Computed values

Q: What does r²SCAN+rVV10 give for Ga1 K1 Sb1 [Pmmn]?
A: The unsigned quadrupole coupling constant (QCC) of Sb is 200 MHz and the max. NQR freq. (Sb) is 59.9 MHz.

Q: What does r²SCAN give for LaCeOs2P2O2 [P4mm]?
A: The unsigned quadrupole coupling constant (QCC) of O is 0.524 MHz and the max. NQR freq. (O) is 0.157 MHz.

Q: What does r²SCAN+rVV10 give for Cs1 Cu1 Se4 [P2_12_12_1]?
A: The unsigned quadrupole coupling constant (QCC) of Cu is 13.1 MHz and the max. NQR freq. (Cu) is 6.81 MHz.

Task: estimate the r²SCAN result for Al1 F6 In1 Zn1 [Imma].
Answer: unsigned quadrupole coupling constant (QCC) of In 110 MHz, max. NQR freq. (In) 18.3 MHz, EFG Vzz (Al) 1.20 ×10²¹ V/m², Al quadrupolar asymmetry parameter ηQ 0.08, unsigned quadrupole coupling constant (QCC) of Al 4.27 MHz and max. NQR freq. (Al) 1.28 MHz

Task: estimate the r²SCAN+U result for AcNiTcO6 [P312].
Answer: unsigned quadrupole coupling constant (QCC) of O 1.80 MHz and max. NQR freq. (O) 0.526 MHz

Q: What does r²SCAN give for Al1 In2 [I4/mcm]?
A: The unsigned quadrupole coupling constant (QCC) of Al is 2.54 MHz and the max. NQR freq. (Al) is 0.761 MHz.

Q: What does r²SCAN give for Cr2 Rb3 S6 Sc1 [C2/m]?
A: The unsigned quadrupole coupling constant (QCC) of Cr is 0.767 MHz and the max. NQR freq. (Cr) is 0.389 MHz.

Task: estimate the r²SCAN+U result for Cu3 Mn4 O12 Th1 [Im-3].
Answer: unsigned quadrupole coupling constant (QCC) of Mn 7.00 MHz, max. NQR freq. (Mn) 2.10 MHz, EFG Vzz (Th) 0.00 ×10²¹ V/m², EFG Vzz (O) -7.21 ×10²¹ V/m², O quadrupolar asymmetry parameter ηQ 0.93 and unsigned quadrupole coupling constant (QCC) of O 4.46 MHz

Task: estimate the r²SCAN result for Al1 Mn1 Pt1 [P6_3/mmc].
Answer: unsigned quadrupole coupling constant (QCC) of Al 11.1 MHz and max. NQR freq. (Al) 3.33 MHz

Q: What does r²SCAN+rVV10 give for Co2 Ni1 Te6 [P-31m]?
A: The unsigned quadrupole coupling constant (QCC) of Co is 20.6 MHz, the max. NQR freq. (Co) is 4.42 MHz, the EFG Vzz (Te) is 12.4 ×10²¹ V/m² and the Te quadrupolar asymmetry parameter ηQ is 0.25.

Q: What does r²SCAN give for Hf2 N1 [R-3m]?
A: The unsigned quadrupole coupling constant (QCC) of N is 0.085 MHz and the max. NQR freq. (N) is 0.064 MHz.

Q: What does r²SCAN+rVV10 give for Ba1 Bi1 P1 [Cmcm]?
A: The unsigned quadrupole coupling constant (QCC) of Bi is 923 MHz, the max. NQR freq. (Bi) is 154 MHz, the EFG Vzz (P) is 11.5 ×10²¹ V/m² and the P quadrupolar asymmetry parameter ηQ is 0.26.

Q: What does r²SCAN give for In1 Mg1 Pd1 [I4mm]?
A: The unsigned quadrupole coupling constant (QCC) of Pd is 33.8 MHz, the max. NQR freq. (Pd) is 10.1 MHz, the EFG Vzz (In) is -7.66 ×10²¹ V/m², the In quadrupolar asymmetry parameter ηQ is 0.00, the unsigned quadrupole coupling constant (QCC) of In is 143 MHz and the max. NQR freq. (In) is 23.8 MHz.

Q: What does r²SCAN give for Be2 Tl1 Zr2 [Cmmm]?
A: The unsigned quadrupole coupling constant (QCC) of Be is 0.348 MHz, the max. NQR freq. (Be) is 0.174 MHz, the EFG Vzz (Tl) is -27.5 ×10²¹ V/m² and the Tl quadrupolar asymmetry parameter ηQ is 0.50.

Q: What does r²SCAN give for BaNb(BO3)2 [R-3]?
A: The unsigned quadrupole coupling constant (QCC) of Nb is 111 MHz, the max. NQR freq. (Nb) is 18.5 MHz, the EFG Vzz (B) is 2.59 ×10²¹ V/m², the B quadrupolar asymmetry parameter ηQ is 0.01, the unsigned quadrupole coupling constant (QCC) of B is 2.55 MHz and the max. NQR freq. (B) is 1.27 MHz.

Task: estimate the r²SCAN+U result for F5 K2 Na1 O1 V1 [I4mm].
Answer: unsigned quadrupole coupling constant (QCC) of Na 0.390 MHz, max. NQR freq. (Na) 0.195 MHz, EFG Vzz (V) 0.88 ×10²¹ V/m², V quadrupolar asymmetry parameter ηQ 0.00, unsigned quadrupole coupling constant (QCC) of V 1.11 MHz and max. NQR freq. (V) 0.237 MHz

Q: What does r²SCAN give for ordered ZnGe0.5Si0.5As2 [I-42m]?
A: The unsigned quadrupole coupling constant (QCC) of Ge is 3.44 MHz, the max. NQR freq. (Ge) is 0.574 MHz, the EFG Vzz (Si) is -0.011 ×10²¹ V/m², the Si quadrupolar asymmetry parameter ηQ is 0.00, the EFG Vzz (As) is -20.2 ×10²¹ V/m² and the As quadrupolar asymmetry parameter ηQ is 0.73.

Q: What does r²SCAN give for Sc1 Se3 Ti1 [C2/m]?
A: The unsigned quadrupole coupling constant (QCC) of Ti is 19.9 MHz and the max. NQR freq. (Ti) is 4.11 MHz.

Q: What does r²SCAN give for SrPtAuIn [R3m]?
A: The unsigned quadrupole coupling constant (QCC) of In is 401 MHz and the max. NQR freq. (In) is 66.9 MHz.

Task: estimate the r²SCAN result for Cu2 Pd2 Ta1 [C2/m].
Answer: unsigned quadrupole coupling constant (QCC) of Pd 92.5 MHz, max. NQR freq. (Pd) 27.6 MHz, EFG Vzz (Cu) -2.35 ×10²¹ V/m², Cu quadrupolar asymmetry parameter ηQ 0.77, unsigned quadrupole coupling constant (QCC) of Cu 12.5 MHz and max. NQR freq. (Cu) 6.85 MHz

Task: estimate the r²SCAN+rVV10 result for K1 Pd2 Sb2 [C2/m].
Answer: unsigned quadrupole coupling constant (QCC) of Pd 67.9 MHz, max. NQR freq. (Pd) 18.5 MHz, EFG Vzz (Sb) 22.4 ×10²¹ V/m², Sb quadrupolar asymmetry parameter ηQ 0.03, unsigned quadrupole coupling constant (QCC) of Sb 294 MHz and max. NQR freq. (Sb) 88.1 MHz

Task: estimate the r²SCAN+rVV10 result for Co2HfNb4Se12 [C2/m].
Answer: unsigned quadrupole coupling constant (QCC) of Hf 2805 MHz and max. NQR freq. (Hf) 596 MHz

Task: estimate the r²SCAN result for Zn2 Zr1 [P6_3/mmc].
Answer: unsigned quadrupole coupling constant (QCC) of Zn 11.8 MHz and max. NQR freq. (Zn) 3.55 MHz

Q: What does r²SCAN give for Ca1 Fe1 La1 Y2 [P4/mmm]?
A: The unsigned quadrupole coupling constant (QCC) of La is 18.2 MHz, the max. NQR freq. (La) is 3.61 MHz, the EFG Vzz (Y) is -11.8 ×10²¹ V/m², the Y quadrupolar asymmetry parameter ηQ is 0.03, the EFG Vzz (Fe) is -2.22 ×10²¹ V/m² and the Fe quadrupolar asymmetry parameter ηQ is 0.27.

Task: estimate the r²SCAN+rVV10 result for KHSO5·H2O [C2/c].
Answer: unsigned quadrupole coupling constant (QCC) of S 10.2 MHz and max. NQR freq. (S) 5.12 MHz

Task: estimate the r²SCAN result for Bi1 Ga2 Pd8 [C2/m].
Answer: unsigned quadrupole coupling constant (QCC) of Bi 316 MHz and max. NQR freq. (Bi) 52.3 MHz

Task: estimate the r²SCAN+U result for CaMg30NiO32 [P4/mmm].
Answer: unsigned quadrupole coupling constant (QCC) of Ni 23.3 MHz and max. NQR freq. (Ni) 11.7 MHz

Task: estimate the r²SCAN result for DyPdSb [P63mc].
Answer: unsigned quadrupole coupling constant (QCC) of Sb 88.8 MHz and max. NQR freq. (Sb) 26.6 MHz

Q: What does r²SCAN+rVV10 give for Y8Te3Se3S [R-3m]?
A: The unsigned quadrupole coupling constant (QCC) of S is 1.35 MHz and the max. NQR freq. (S) is 0.676 MHz.

Task: estimate the r²SCAN+rVV10 result for C6H2K2N2O4 [Pnma].
Answer: unsigned quadrupole coupling constant (QCC) of N 4.73 MHz and max. NQR freq. (N) 3.95 MHz

Task: estimate the r²SCAN result for Er1 Ga1 Zn1 [P6_3mc].
Answer: unsigned quadrupole coupling constant (QCC) of Ga 17.4 MHz and max. NQR freq. (Ga) 8.69 MHz

Task: estimate the r²SCAN+U result for F4 In1 Ti1 [C2/c].
Answer: unsigned quadrupole coupling constant (QCC) of Ti 32.7 MHz and max. NQR freq. (Ti) 7.00 MHz